Crystal, Space group, System, Method, Isotropic average of the lattice thermal conductivity κl at room temperature from MLP-based BTE calculations [W/m-K], Lattice thermal conductivity along the most conductive direction at room temperature from the Boltzmann transport equation with a machine-learned potential [W/m-K], "Smallest eigenvalue of κ_lat (ML potential, phonon BTE, T = 300 K) [W/m-K]", max/min LTC anisotropy at room temperature (MLIP-BTE), Direction-averaged LTC in the isotopically pure limit at room temperature (MLP-based phonon BTE) [W/m-K], "Mean relative phonon linewidth at room temperature (BTE, machine-learning potential) [%]"
delafossite CuRhO2, R-3m, temperature: 300, "Boltzmann equation in PET-MAD, on a structure that the potential relaxed and DFT didn't", 48.82, 51.00, 47.74, 1.07, 49.93, 2.4